* B2 MgAg [Pm-3m], +1.6% biaxial strain in the (110) plane: EAM (force field) energy relative to the unstrained cell 3.956 meV/atom, mean in-plane stress, positive in tension 1.934 GPa
* GaBNAs [P$\bar{6}$m2, No. 187], under biaxial strain of +1% in the (0001) plane, other dimensions fixed: PBE+D3(BJ) energy relative to the unstrained cell 4.594 meV/atom
* ZnTe (zinc telluride), under biaxial strain of +1% in the (001) plane, other dimensions fixed: Stillinger-Weber (force field) energy relative to the unstrained cell 1.995 meV/atom, mean in-plane stress, positive in tension 1.117 GPa
* 2H-elemental silicon, (0001) plane strained biaxially by +2%: SCC-DFTB (tight binding) energy relative to the unstrained cell 11.11 meV/atom, mean in-plane stress, positive in tension 4.252 GPa
* BeZnSe2 [R3m], +0.5% biaxial strain in the (0001) plane: PET-OMAD-S (machine-learned potential) energy relative to the unstrained cell 0.442 meV/atom, mean in-plane stress, positive in tension 0.718 GPa
* ZnSe (zinc monoselenide), uniaxial strain ∥ [001]: -2.4%: r²SCAN energy relative to the unstrained cell 2.128 meV/atom, uniaxial stress, positive in tension -1.196 GPa
* ScInN2 [P3m1], -3% biaxial strain in the (0001) plane: DFT-LDA energy relative to the unstrained cell 18.76 meV/atom, mean in-plane stress, positive in tension -7.136 GPa
* TiSi$_{2}$C$_{3}$ [P3m1, No. 156], under biaxial strain of +1.5% in the (0001) plane, other dimensions fixed: DFT-LDA energy relative to the unstrained cell 7.847 meV/atom, mean in-plane stress, positive in tension 7.454 GPa
* ordered ZnGe$_{0.25}$Si$_{0.75}$N$_{2}$ [P$\bar{4}$, No. 81], (110) plane strained biaxially by +1.6%: PET-OMAD-S (machine-learned potential) energy relative to the unstrained cell 6.632 meV/atom, mean in-plane stress, positive in tension 6.207 GPa
* rock-salt BaSe [Fm-3m], +1% biaxial strain in the (001) plane: r2SCAN+D4 energy relative to the unstrained cell 2.087 meV/atom, mean in-plane stress, positive in tension 0.942 GPa
* half-Heusler lithium zinc phosphide, uniaxial strain ∥ [111]: -0.75%: GGA-PBEsol energy relative to the unstrained cell 0.446 meV/atom, uniaxial stress, positive in tension -1.059 GPa
* AlB2-type yttrium diboride [P6/mmm, No. 191], uniaxial strain ∥ [11$\bar{2}$0]: +2%: MACE-MPA-0 (machine-learned potential) energy relative to the unstrained cell 4.935 meV/atom, uniaxial stress, positive in tension 6.505 GPa
* rock-salt CaSe [Fm-3m], +1% biaxial strain in the (001) plane: GGA-PBE energy relative to the unstrained cell 1.585 meV/atom, mean in-plane stress, positive in tension 1.103 GPa
* B1 barium monosulfide, (110) plane strained biaxially by -2.4%: CHGNet 0.3.0 (machine-learned potential) energy relative to the unstrained cell 6.294 meV/atom, mean in-plane stress, positive in tension -1.254 GPa
* spinel cadmium aluminum oxide, +1.6% [001] uniaxial strain, lateral dimensions fixed: MACE-MPA-0 (machine-learned potential) energy relative to the unstrained cell 1.753 meV/atom, uniaxial stress, positive in tension 3.236 GPa
* ordered Cd$_{0.5}$Hg$_{0.5}$S [P3m1, No. 156], (10$\bar{1}$0) plane strained biaxially by -1.2%: GGA-PBE energy relative to the unstrained cell 1.844 meV/atom, mean in-plane stress, positive in tension -0.887 GPa
* Al (aluminium), (110) plane strained biaxially by -0.5%: MEAM (force field) energy relative to the unstrained cell 0.311 meV/atom, mean in-plane stress, positive in tension -0.605 GPa
* ScAlN2 [P-4m2], +1.5% biaxial strain in the (100) plane, other dimensions held: PET-OMat-S (machine-learned potential) energy relative to the unstrained cell 6.538 meV/atom, mean in-plane stress, positive in tension 5.365 GPa
* In$_{4}$Al$_{2}$As$_{5}$Sb [Cm, No. 8], (100) plane strained biaxially by -1%: GGA-PBEsol energy relative to the unstrained cell 2.206 meV/atom, mean in-plane stress, positive in tension -1.166 GPa
* ordered Sn$_{0.3}$Ge$_{0.3}$Si$_{0.4}$ [Imm2, No. 44], uniaxial strain ∥ [010]: +0.75%: SevenNet-0 (machine-learned potential) energy relative to the unstrained cell 0.241 meV/atom, uniaxial stress, positive in tension 0.395 GPa
* AuGa$_{2}$ intermetallic [Fm$\bar{3}$m, No. 225], (001) plane strained biaxially by +3%: r²SCAN (remark: doubtful) energy relative to the unstrained cell 9.046 meV/atom
* antifluorite Na2S [Fm-3m], +3% biaxial strain in the (110) plane: DFT-LDA energy relative to the unstrained cell 8.042 meV/atom, mean in-plane stress, positive in tension 1.838 GPa
* CdTe (cadmium(II) telluride), uniaxial strain ∥ [111]: +0.5%: r2SCAN+SOC energy relative to the unstrained cell 0.144 meV/atom, uniaxial stress, positive in tension 0.257 GPa
* InBPSb [R3m, No. 160], (0001) plane strained biaxially by +3%: optB88-vdW energy relative to the unstrained cell 18.04 meV/atom, mean in-plane stress, positive in tension 3.942 GPa